Calculated properties

GGA-PBE gives Bi2CaCoFe in I-4m2, no. 119 (remark: another spin order may be lower) a net magnetic moment per formula unit of 4.46 μB.
optB86b-vdW gives Au2Be in I4/mmm, no. 139 a net moment of 0.00 μB per formula unit.
GGA-PBE gives KMnSb in P4/nmm, no. 129 a net magnetic moment per formula unit of 0.00 μB.
LDA gives Hf5Mg6N12Sc in P2/m, no. 10 a total spin moment per formula unit of 0.00 μB.
r²SCAN predicts that S5V2 in Fdd2, no. 43 has a total magnetic moment of 0.00 μB/formula unit.
GGA-PBE predicts that ClFTi in P63/mmc, no. 194 (remark: doubtful; another spin order may be lower) has a magnetic moment of 0.89 μB per formula unit.
r²SCAN gives AcO3Sc in Pnma, no. 62 a total spin moment of 0.00 μB per formula unit.
GGA-PBEsol predicts that CoGe in Pm-3m has a net moment per formula unit of 0.71 μB.
r2SCAN+U gives KMo2NaO4 in C2/m, no. 12 a total magnetic moment of 0.00 μB per formula unit.
WC gives AgCl6MnSnTl in R3, no. 146 (remark: another spin order may be lower) a total magnetic moment of 5.0 μB/formula unit.
r2SCAN+rVV10 gives Li2Se4SiZn in I-42m, no. 121 a magnetic moment of 0.00 μB per formula unit.
r2SCANh gives BiO3Sc in R3c, no. 161 a total magnetic moment of 0.00 μB per formula unit.